1. La2Pd2Au in Cmmm: r²SCAN elastic stiffness C11 111 GPa, elastic stiffness C12 70.7 GPa, elastic stiffness C13 67.7 GPa, elastic stiffness C22 135 GPa, elastic stiffness C23 49.6 GPa, elastic stiffness C33 109 GPa
2. monoclinic Cr2SnGeO8 in C2/m, #12: r2SCAN+U μ_0M_s 0.38 T
3. Zr2Rh/AlN(0001): r²SCAN γ_int 1.31 J/m^2
4. HfCu6Al6 in Immm: r²SCAN elastic stiffness C44 73.8 GPa, elastic stiffness C55 90.7 GPa, elastic stiffness C66 80.9 GPa
5. orthorhombic CsHgPuSe3 in Cmcm, #63: r2SCAN+rVV10 shifted to the HSE06 gap calculated blueshift of the absorption onset from the bandgap 0.13 eV, absorption threshold for vertical transitions at α = 10 μm⁻¹ 2.26 eV, α_dir(589 nm) 1.5 per μm, ideal PCE at 0.5 μm absorber thickness (direct transitions only) 22.6 %
6. ZrTaVO6 in P42nm: r2SCAN+U mean local plus induced spin moment per V atom 2 μB
7. monoclinic Sr2ZnBiP in P2_1/m, #11, iron incorporated on the zinc sublattice: r2SCAN+rVV10 with HSE06 band edges free-to-bound emission linewidth at 300 K (hole capture in charge state -1) 0.24 eV
8. YInS2 in R3m: PBEsol lowest zone-center optical phonon frequency (negative if imaginary) 45.44 cm^-1